{"compound": "MnO2", "space_group": "I4/m", "method": "r2SCAN+U", "unit cell volume (Z = 8) [Å³]": 270.2}
{"compound": "scandium indium nitride Sc2InN3", "space_group": "P-3m1", "method": "r2SCAN meta-GGA", "conventional cell volume [Å³]": 71.24, "number of formula units Z": 1}